Computed values

(0 0 1)-oriented BC2Y2 surface (space group I4/mmm, no. 139); r²SCAN; specific surface energy 1.7 J m⁻²
(0 0 1)-oriented ClGeLuO3 surface (space group C2/m, no. 12); r²SCAN; specific surface energy 0.4 J m⁻²
(1 0 0)-oriented HgMgP4Sn2 surface (space group I-4, no. 82); r²SCAN+rVV10; specific surface energy 0.8 J m⁻²
MgY2F8 (space group C2/m), (110) surface, 11.0 Å film; HISS (remark: doubtful: it includes the strain energy of another functional's geometry); specific surface energy 1.1 J m⁻²
(0 1 0)-oriented Si4Ti2V3 surface (space group P21/c, no. 14), 12.8 Å thin film; GGA-PBEsol; specific surface energy 2.8 J m⁻²
(1 1 1)-oriented KNaSe3 surface (space group Cmc21, no. 36); r²SCAN; specific surface energy 0.2 J m⁻²
(1 0 -1)-oriented La2O5Sn surface (space group C2/c, no. 15); r²SCAN+rVV10; specific surface energy 0.9 J m⁻²
(1 0 -2)-oriented C20H4B2F10 surface (space group P-1, no. 2); r²SCAN+rVV10; specific surface energy 0.1 J m⁻²